First-principles data

Within PBEsol+DMFT, VHfW2S8 (space group Pma2) (SL with (m, n) = (2, 2)) is found to have an electronic heat capacity coefficient γ of 14.18 mJ/(mol K²). Within PBEsol+DMFT, CuNiRu (space group P4mm) is found to have an electronic heat capacity coefficient γ of 13.107 mJ/(mol K²).